First-principles data

Within r2SCAN+rVV10, amorphous Zn69W19Ge12 oxide (remark: a learned potential made the glass) is found to have a density d of 5.82 g/cc.

MgCr2Ge4O12 (C2) was studied in r2SCAN+U and HSE06, where its highest polar longitudinal optical phonon frequency equals 957 cm^-1.

Within r2SCAN with HSE06 band edges, Li on Mg's site in Ca2MgO3 (P-3m1) (remark: further charges may be stable) is found to have a zero-phonon line energy E_ZPL for capture of an electron by the defect with charge 0 of 4.68 eV, a lattice reorganization energy λ (e⁻ capture, initial q = 0) of 1.03 eV, a mean phonon energy E_ph for capture of an electron by the 0 charge state of 57 meV, a S (Huang–Rhys, lower bound) for e⁻ capture at q = 0 of 18.1, a classical barrier height E_b for radiationless electron capture at defect charge 0 of 3.23 eV and an E_em (radiative e⁻ capture, initial charge 0) of 3.65 eV.

Within r2SCAN+SOC, RhCu2Al4 (Cmmm) is found to have an average volume per atom of 14.2 A^3/atom.

SrAu5Al3 (Cmcm) was studied in r2SCAN, where its reflectance at 450 nm equals 57 %, its reflectance at 550 nm equals 68 %, its reflectance at 633 nm equals 69 % and its reflectance at 650 nm equals 69 %.

Within r2SCAN, FeV3S6 (R-3) is found to have a formation energy from the elements of -1.02 eV atom⁻¹.

BaCuSbSe3 (Pbam) was studied in r2SCAN+rVV10, where its mean Bader atomic volume of barium equals 26.6 Å3, its mean Bader atomic volume of copper equals 15.0 Å3, its mean Bader atomic volume of antimony equals 29.6 Å3 and its mean Bader atomic volume of selenium equals 32.2 Å3.

MgPd2Ga5 (Immm) was studied in r2SCAN, where its Im ε_inter at ħω = 3 eV equals 13 and its Im ε_inter at ħω = 5 eV equals 7.1.

Within r2SCAN with spin–orbit coupling, electrons in BaMg2(PO4)2 (R-3) is found to have a peak relaxation-time-normalized power factor at 300 K of 2.8 ×10¹⁰ W/(m K² s), a peak relaxation-time-normalized power factor at 600 K of 7.6 ×10¹⁰ W/(m K² s) and a peak relaxation-time-normalized power factor at 900 K of 14 ×10¹⁰ W/(m K² s).

Within HSE06, KCaP3O9 (Pnma) is found to have a calculated min. direct gap of 7.23 eV and a calculated band gap with SOC of 7.15 eV.

Within r2SCAN with spin–orbit coupling, n-type conduction in NaNbO2F2 (P21/c) is found to have an absolute Seebeck coefficient S(T = 300 K) at doping level N = 1e+18 cm⁻³ of -745 uV/K, an absolute Seebeck coefficient S(T = 300 K) at doping level N = 1e+19 cm⁻³ of -546 uV/K, an absolute Seebeck coefficient S(T = 300 K) at doping level N = 1e+20 cm⁻³ of -348 uV/K and an absolute Seebeck coefficient S(T = 300 K) at doping level N = 1e+21 cm⁻³ of -145 uV/K.

TiGeO4 (I41/a) was studied in r2SCAN, where its ρ_calc equals 5.380 g/cc, its average nearest-neighbor distance equals 1.812 angstrom, its cell parameter a equals 4.704 angstrom, its lattice parameter c equals 10.29 angstrom and its mean separation ⟨d⟩ between titanium and its 8 closest neighbors equals 2.108 angstrom.